Ba2Zn2Si3 (space group Cmcm) / r2SCAN / Vzz(Zn) 3.93 ×10²¹ V/m² / η of the EFG at Zn 0.38 / magnitude of the Zn quadrupole coupling constant 11.6 MHz / highest nuclear quadrupole resonance frequency of zinc 3.39 MHz
HfZrPt6 (space group P4/mmm, tetragonal) / r2SCAN / Vzz(Hf) -0.54 ×10²¹ V/m² / η of the EFG at Hf 0.00 / magnitude of the Hf quadrupole coupling constant 43.7 MHz / highest nuclear quadrupole resonance frequency of hafnium 9.37 MHz / Vzz(Zr) 0.28 ×10²¹ V/m² / η of the EFG at Zr 0.00
Co2PtNb4Se12 (space group C2/m) / r2SCAN+rVV10 / Vzz(Co) -4.62 ×10²¹ V/m² / η of the EFG at Co 0.45 / magnitude of the Co quadrupole coupling constant 46.9 MHz / highest nuclear quadrupole resonance frequency of cobalt 9.84 MHz
RhIrPdPt (space group R3m, rhombohedral) / r2SCAN / Vzz(Rh) 1.64 ×10²¹ V/m² / η of the EFG at Rh 0.00 / Vzz(Pd) 1.43 ×10²¹ V/m² / η of the EFG at Pd 0.00 / magnitude of the Pd quadrupole coupling constant 22.8 MHz / highest nuclear quadrupole resonance frequency of palladium 6.85 MHz